Calculated properties

LaInN₂ (#122) / DFT (r2SCAN) / total magnetic moment: 0.00 μB/formula unit
BaLaMnF₇ (#7) / r²SCAN+U (remark: the magnetic order is undecided) / net moment per formula unit: 5.0 μB
K₇NaPb₄Cl₁₆ (#8) / r²SCAN+rVV10 / magnetic moment: 0.00 μB per formula unit
CsCuF3 (P4/mbm) / r²SCAN+D3(BJ) (remark: other calculations of this phase find no net moment) / total spin moment per formula unit: 1.0 μB
Pt₂Ni₃ (#139) / DFT (PBEsol) / net moment: 2.55 μB/formula unit
TiRhPdGe (I-4m2) / DFT (r2SCAN) / total spin moment: 0.00 μB per formula unit
Pb₂FeReO₆ (#123) / r²SCAN+U / total spin moment: 0.00 μB/formula unit
Cr₂CoPb (#225) / DFT (r2SCAN) (remark: another spin order may be lower) / total magnetic moment per formula unit: 8.66 μB